First-principles data

Within AM05, Zr2RuSi [P63/mmc, No. 194] is found to have a unit-cell volume (Z = 2) of 146.1 Å³.
Within PBEsol, Tl2PbI4 [C2/m, No. 12] is found to have a unit-cell volume of 571.5 Å³ and a number of atoms in the cell of 14.
Within PBEsol, SrMg2O3 [Immm] is found to have a unit-cell volume (12 atoms) of 145.8 Å³.
Mg15Rh3Cu2Hg [C2/m, No. 12] was studied in PBEsol, where its unit-cell volume equals 803.3 Å³, its number of formula units Z equals 2 and its volume per atom equals 19.13 Å³.
hcp cobalt was studied in r2SCAN, where its unit-cell volume equals 21.22 Å³ and its number of atoms in the cell equals 2.
Within PBE+U, CaLaFe3O7 [Cmm2, No. 35] is found to have a unit-cell volume of 702.7 Å³ and a number of atoms in the cell of 48.
GaN (gallium nitride) [R3m, No. 160] was studied in GFN1-xTB (tight binding), where its unit-cell volume (hexagonal axes, 30 atoms) equals 387.9 Å³.
D019 V3Sn [P63/mmc] was studied in vdW-DF3-opt2, where its unit-cell volume (8 atoms) equals 122.0 Å³ and its volume per atom equals 15.25 Å³.
SnN2Te2 [C2/m, No. 12] was studied in r2SCAN+rVV10, where its unit-cell volume (10 atoms) equals 300.7 Å³.
AlIn [Fdd2] was studied in GAM, where its unit-cell volume (32 atoms) equals 653.5 Å³.
Within r2SCAN, Cr3MnGaSn [P4mm, No. 99] is found to have a unit-cell volume of 77.82 Å³ and a number of atoms in the cell of 6.
Within PBE, ordered Ta0.2Nb0.8B [Cmcm, No. 63] is found to have a unit-cell volume of 458.0 Å³ and a number of atoms in the cell of 40.
Pb2Ga2Te5 [P-3m1, No. 164] was studied in rev-vdW-DF2 (remark: doubtful: it relaxed to a cell whose proportions differ from the given one's by over 8%), where its unit-cell volume equals 269.1 Å³, its number of formula units Z equals 1 and its volume per atom equals 29.90 Å³.
Within r2SCAN, rutile TiO2 [P42/mnm] is found to have a unit-cell volume of 62.41 Å³, a number of formula units Z of 2 and a volume per atom of 10.40 Å³.
SrPbSn2O6 [P4/mmm] was studied in PBE, where its unit-cell volume (Z = 1) equals 142.8 Å³ and its volume per atom equals 14.28 Å³.
PtNi3O6 [R3, No. 146] was studied in BLYP+U, where its unit-cell volume (hexagonal axes, Z = 3) equals 320.9 Å³ and its volume per atom equals 10.70 Å³.